PBEsol+DMFT at 600 K with a fixed double counting run on CaTiS2 (R-3m, No. 166), double counting: fixed, kelvin: 600 finished: magnetic ions' share of the states at the poorer edge of the gap by DMFT, taken as 0 if there is no gap or a wide band sets it = 0.0 %
PBEsol+DMFT at 600 K with no U on the anions and a fixed double counting run on Ni7O8 (Fm-3m, No. 225), double counting: fixed, kelvin: 600 finished: magnetic ions' share of the states at the poorer edge of the gap by DMFT, taken as 0 if there is no gap or a wide band sets it = 25 %
PBEsol+DMFT at 600 K run on vanadyl molybdate (VMoO5) (P4/n, No. 85), double counting: following, kelvin: 600 finished: magnetic ions' share of the states at the poorer edge of the gap by DMFT, taken as 0 if there is no gap or a wide band sets it = 45 %
PBEsol+DMFT at 600 K run on cobalt(II) carbonate (CoCO3) (R-3c, No. 167) finished: magnetic ions' share of the states at the poorer edge of the gap by DMFT, taken as 0 if there is no gap or a wide band sets it = 14 %, mean lasting moment of the Co atoms by DMFT = 2.9 μB